{"compound": "monoclinic Cu2O4Se", "method": "r2SCAN meta-GGA", "hull distance [meV per atom]": 0.0, "atomization energy per atom [eV/atom]": 3.89, "mass density [g/cm^3]": 5.08}
{"compound": "AuCs2H", "space_group": "Cmcm, #63", "method": "r2SCAN+rVV10", "hull distance [meV per atom]": 27, "atomization energy per atom [eV/atom]": 2.21, "mass density [g/cm^3]": 5.35, "DFT+SOC formation energy [eV/atom]": -0.263}
{"compound": "SrPb2HgF8", "space_group": "Pmmm", "method": "r2SCAN meta-GGA", "hull distance [meV per atom]": 3, "atomization energy per atom [eV/atom]": 3.99, "mass density [g/cm^3]": 7.31, "DFT+SOC formation energy [eV/atom]": -2.672}
{"compound": "C12H7Cl3", "space_group": "P-1, #2", "method": "r2SCAN+rVV10", "hull distance [meV per atom]": 193, "atomization energy per atom [eV/atom]": 5.17, "mass density [g/cm^3]": 1.67}
{"compound": "AgLaP4O12", "space_group": "P21/c, #14", "method": "r2SCAN meta-GGA", "hull distance [meV per atom]": 0.0, "atomization energy per atom [eV/atom]": 5.48, "mass density [g/cm^3]": 3.83}
{"compound": "GaCu2HoSr2O7", "space_group": "Ima2, #46", "method": "r2SCAN+U", "remark": "4f levels left out", "hull distance [meV per atom]": 0.0, "mass density [g/cm^3]": 6.43, "total magnetization excluding 4f moments [μB per formula unit]": 0.00}
{"compound": "K2Cu3RhF12", "space_group": "P-1", "method": "r2SCAN+U", "hull distance [meV per atom]": 15, "mass density [g/cm^3]": 3.74}
{"compound": "InScTl2O6", "space_group": "R3, #146", "method": "r2SCAN meta-GGA", "hull distance [meV per atom]": 35, "atomization energy per atom [eV/atom]": 4.55, "mass density [g/cm^3]": 8.38, "DFT+SOC formation energy [eV/atom]": -1.765}
{"compound": "C12H15ClN2O2S", "space_group": "P-1, #2", "method": "r2SCAN+rVV10", "hull distance [meV per atom]": 194, "atomization energy per atom [eV/atom]": 4.68, "mass density [g/cm^3]": 1.54}
{"compound": "SiO2", "space_group": "I-42d, #122", "method": "r2SCAN meta-GGA", "hull distance [meV per atom]": 6, "atomization energy per atom [eV/atom]": 6.47, "mass density [g/cm^3]": 2.23, "measured": "SiO2 (amorphous, fused quartz): density = 2.2 g/cm³ (298 K); SiO2 (phase not stated): cohesive energy = 6.43 eV per atom (heats of formation)"}
{"compound": "NiBaN3", "space_group": "C2/m, #12", "method": "r2SCAN meta-GGA", "hull distance [meV per atom]": 55, "atomization energy per atom [eV/atom]": 4.57, "mass density [g/cm^3]": 4.12}
{"compound": "CuAg3F6", "space_group": "P-1, #2", "method": "r2SCAN+U", "hull distance [meV per atom]": 23, "mass density [g/cm^3]": 6.26}
{"compound": "In3AlO6", "space_group": "R-3", "method": "r2SCAN meta-GGA", "hull distance [meV per atom]": 25, "atomization energy per atom [eV/atom]": 4.97, "mass density [g/cm^3]": 6.56}
{"compound": "PuAg2PmO6", "space_group": "R-3, #148", "method": "r2SCAN meta-GGA", "remark": "4f levels left out", "hull distance [meV per atom]": 101, "mass density [g/cm^3]": 8.07, "total magnetization excluding 4f moments [μB per formula unit]": 0.00}
{"compound": "monoclinic WO3", "space_group": "P21/c, #14", "method": "r2SCAN meta-GGA", "hull distance [meV per atom]": 0.0, "atomization energy per atom [eV/atom]": 6.44, "mass density [g/cm^3]": 7.18, "DFT+SOC formation energy [eV/atom]": -2.298, "measured": "cohesive energy = 2439.8 kJ/mol (enthalpy of atomisation at 298.15 K), density = 7.16 g/cm³ (crystalline, approximate), formation enthalpy = -200.8 kcal/mol (yellow, 298 K)"}
{"compound": "AgRbS", "space_group": "Cmcm, #63", "method": "r2SCAN+rVV10", "hull distance [meV per atom]": 0.0, "atomization energy per atom [eV/atom]": 3.14, "mass density [g/cm^3]": 4.39}
{"compound": "MnTbO3", "space_group": "Pnma, #62", "method": "r2SCAN+U", "remark": "4f levels left out", "hull distance [meV per atom]": 0.0, "mass density [g/cm^3]": 7.60, "total magnetization excluding 4f moments [μB per formula unit]": 4}
{"compound": "n = 2 Ruddlesden–Popper Hf2Ba3S7", "method": "r2SCAN+rVV10", "hull distance [meV per atom]": 5, "atomization energy per atom [eV/atom]": 5.68, "mass density [g/cm^3]": 5.26, "DFT+SOC formation energy [eV/atom]": -2.215}
{"compound": "AgAcOSe", "space_group": "P4/nmm, #129", "method": "r2SCAN meta-GGA", "hull distance [meV per atom]": 0.0, "atomization energy per atom [eV/atom]": 5.16, "mass density [g/cm^3]": 8.34, "DFT+SOC formation energy [eV/atom]": -2.213}
{"compound": "Ba3Ge4As6", "space_group": "P21/m", "method": "r2SCAN+rVV10", "hull distance [meV per atom]": 6, "atomization energy per atom [eV/atom]": 3.89, "mass density [g/cm^3]": 5.40}
{"compound": "C3H8NO6PZn", "space_group": "P21/c, #14", "method": "r2SCAN+rVV10", "hull distance [meV per atom]": 78, "atomization energy per atom [eV/atom]": 4.49, "mass density [g/cm^3]": 2.34}
{"compound": "MnCoLi3O6", "space_group": "C2, #5", "method": "r2SCAN+U", "hull distance [meV per atom]": 136, "mass density [g/cm^3]": 3.88}
{"compound": "Li2Na3Br3Cl2", "space_group": "I4/mmm, #139", "method": "r2SCAN+rVV10", "hull distance [meV per atom]": 50, "atomization energy per atom [eV/atom]": 3.25, "mass density [g/cm^3]": 2.75}
{"compound": "Ba3Be2O5", "space_group": "P21/c", "method": "r2SCAN meta-GGA", "hull distance [meV per atom]": 10, "atomization energy per atom [eV/atom]": 5.67, "mass density [g/cm^3]": 5.11}